Calculated properties

r²SCAN run on CrB₄ (space group Immm) finished: E_above_hull = 9 meV atom⁻¹, cohesion energy = 5.91 eV atom⁻¹, total DOS at the Fermi energy = 0.09 per eV per atom, unrenormalized Sommerfeld coefficient γ0 = 1.00 mJ/(mol K²), ρ_calc = 4.30 g/cm^3 [observed: CrB4 (orthorhombic, Pnnm): density 4.25 g/cm³]
r²SCAN run on ZrTi₆Sb₆ (space group P6/mmm) finished: E_above_hull = 0.0 meV atom⁻¹, cohesion energy = 4.40 eV atom⁻¹, total DOS at the Fermi energy = 0.40 per eV per atom, unrenormalized Sommerfeld coefficient γ0 = 12.3 mJ/(mol K²), ρ_calc = 7.09 g/cm^3, energy of formation including the spin-orbit interaction = -0.627 eV atom⁻¹
r²SCAN run on Ba7Ag4Au (space group Cm) finished: E_above_hull = 59 meV atom⁻¹, cohesion energy = 2.69 eV atom⁻¹, total DOS at the Fermi energy = 0.71 per eV per atom, unrenormalized Sommerfeld coefficient γ0 = 20.2 mJ/(mol K²), ρ_calc = 5.10 g/cm^3, energy of formation including the spin-orbit interaction = -0.262 eV atom⁻¹
r²SCAN run on RhPt (space group C2/m) finished: E_above_hull = 8 meV atom⁻¹, cohesion energy = 5.58 eV atom⁻¹, total DOS at the Fermi energy = 1.64 per eV per atom, unrenormalized Sommerfeld coefficient γ0 = 7.72 mJ/(mol K²), ρ_calc = 17.06 g/cm^3, energy of formation including the spin-orbit interaction = -0.027 eV atom⁻¹
r²SCAN run on YRh4Zn3 (space group P4/mmm) finished: E_above_hull = 26 meV atom⁻¹, cohesion energy = 4.33 eV atom⁻¹, total DOS at the Fermi energy = 0.45 per eV per atom, unrenormalized Sommerfeld coefficient γ0 = 8.48 mJ/(mol K²), ρ_calc = 9.75 g/cm^3
r²SCAN run on ZrNb₂Tc₃ (space group P4/mmm) finished: E_above_hull = 0.0 meV atom⁻¹, cohesion energy = 6.66 eV atom⁻¹, total DOS at the Fermi energy = 0.40 per eV per atom, unrenormalized Sommerfeld coefficient γ0 = 5.64 mJ/(mol K²), ρ_calc = 9.57 g/cm^3
r2SCAN+rVV10 run on Y₃MnTe (space group P2₁/m) finished: E_above_hull = 38 meV atom⁻¹, cohesion energy = 4.43 eV atom⁻¹, total DOS at the Fermi energy = 0.73 per eV per atom, unrenormalized Sommerfeld coefficient γ0 = 8.65 mJ/(mol K²), ρ_calc = 5.51 g/cm^3, energy of formation including the spin-orbit interaction = -0.632 eV atom⁻¹
r²SCAN run on Ta₃Nb₄Ru (space group P4/mmm) finished: E_above_hull = 58 meV atom⁻¹, cohesion energy = 7.10 eV atom⁻¹, total DOS at the Fermi energy = 0.92 per eV per atom, unrenormalized Sommerfeld coefficient γ0 = 17.28 mJ/(mol K²), ρ_calc = 12.12 g/cm^3, energy of formation including the spin-orbit interaction = -0.121 eV atom⁻¹
r²SCAN run on Rh₂CoGa (space group P4/mmm) finished: E_above_hull = 5 meV atom⁻¹, cohesion energy = 5.00 eV atom⁻¹, total DOS at the Fermi energy = 0.53 per eV per atom, unrenormalized Sommerfeld coefficient γ0 = 4.96 mJ/(mol K²), ρ_calc = 10.45 g/cm^3
r²SCAN run on EuYPd₂ (space group Amm2) finished: E_above_hull = 26 meV atom⁻¹, cohesion energy = 4.41 eV atom⁻¹, total DOS at the Fermi energy = 0.68 per eV per atom, unrenormalized Sommerfeld coefficient γ0 = 6.44 mJ/(mol K²), ρ_calc = 8.02 g/cm^3
r²SCAN run on ZrZnGa (space group P-6m2) finished: E_above_hull = 11 meV atom⁻¹, cohesion energy = 3.88 eV atom⁻¹, total DOS at the Fermi energy = 0.36 per eV per atom, unrenormalized Sommerfeld coefficient γ0 = 2.55 mJ/(mol K²), ρ_calc = 7.34 g/cm^3
r²SCAN run on LaMg₂Co₉ (space group R-3m) finished: E_above_hull = 81 meV atom⁻¹, cohesion energy = 4.12 eV atom⁻¹, total DOS at the Fermi energy = 0.83 per eV per atom, unrenormalized Sommerfeld coefficient γ0 = 23.5 mJ/(mol K²), ρ_calc = 7.17 g/cm^3